r2SCAN+rVV10 predicts that CdInIBr4 in C2/m has a 4d orbital population per Cd atom (occupied states) of 10, an occupied Cd 4d band center relative to the valence band maximum of -7.81 eV, a 5s orbital population per In atom (occupied states) of 0.9, an occupied In 5s band center relative to the valence band maximum of -6.01 eV, a 5p orbital population per In atom (occupied states) of 1.4 and a 5p orbital population per I atom (occupied states) of 5.5.
r2SCAN meta-GGA predicts that YZnPO in #166 has a 2p orbital population per O atom (occupied states) of 4.9 and an occupied O 2p band center relative to the valence band maximum of -4.46 eV.
r2SCAN meta-GGA predicts that Pt3Ge in C2/m has a 5d orbital population per Pt atom (occupied states) of 9.0, an occupied Pt 5d band centre relative to E$_{F}$ of -3.57 eV, a 4s orbital population per Ge atom (occupied states) of 1.5, an occupied Ge 4s band centre relative to E$_{F}$ of -9.75 eV, a 4p orbital population per Ge atom (occupied states) of 2.6 and an occupied Ge 4p band centre relative to E$_{F}$ of -5.57 eV.
r2SCAN+U predicts that LuMn$_{2}$O$_{5}$ in #55 has a 5d orbital population per Lu atom (occupied states) of 1.1, an occupied Lu 5d band center relative to the valence band maximum of -3.84 eV, a 4f orbital population per Lu atom (occupied states) of 14, an occupied Lu 4f band center relative to the valence band maximum of -2.78 eV, a 3d orbital population per Mn atom (occupied states) of 4.8 and an occupied Mn 3d band center relative to the valence band maximum of -3.94 eV.